{"compound": "Mg5Pd2ZnIn2", "space_group": "P4/mbm", "method": "r²SCAN", "unscreened Drude ħω_p [eV]": 5.67, "minimum unscreened ħω_p over polarizations [eV]": 4.20, "lowest-energy plasmon [eV]": 11.79, "negative of the ratio of the real to the imaginary part of the permittivity at 633 nm": 1.6, "absorptance averaged over the solar spectrum in the opaque limit [%]": 18, "T_lum (film thickness 10 nm) [%]": 25}
{"compound": "TeSeF", "space_group": "P-1", "method": "r2SCAN+rVV10", "DOS at E_F with SOC [per eV per atom]": 0.04}
{"compound": "WCo2Ni", "space_group": "P4/mmm", "method": "BLYP", "remark": "doubtful: the average over energy may be far from the value at the Fermi level itself, and can even change the other way", "N(E) within ~0.2 eV of E_F [states/eV per atom]": 0.527}
{"compound": "Cu3GeS4", "space_group": "I-42m", "system": "(111) surface plane", "method": "r2SCAN+rVV10", "specific surface energy [J/m²]": 0.8}
{"compound": "double perovskite Ca2CrSbO6", "system": "at 600 K", "method": "r2SCAN+U", "frequency at 50% cumulative lattice thermal conductivity [cm⁻¹]": 85, "frequency at 90% cumulative lattice thermal conductivity [cm⁻¹]": 248}
{"compound": "TlPuS2", "space_group": "P63/mmc", "method": "r2SCAN+rVV10", "V_zz at the Tl nucleus [×10²¹ V/m²]": -6.63, "EFG asymmetry (Tl)": 0.01, "V_zz at the S nucleus [×10²¹ V/m²]": 1.50, "EFG asymmetry (S)": 0.59, "S quadrupolar coupling constant C_Q (absolute value) [MHz]": 2.52, "highest ν_NQR(S) [MHz]": 1.33}
{"compound": "LaNiAu", "space_group": "P21/c", "method": "r²SCAN", "DOS at E_F with SOC [per eV per atom]": 0.58}
{"compound": "IrPSe", "space_group": "P2_13", "method": "HSE06", "calculated lowest direct bandgap [eV]": 2.75}